DFT results

Task: estimate the DFT (r2SCAN) result for the (112) surface of Ta3W (space group Immm).
Answer: surface energy 2.81 J/m²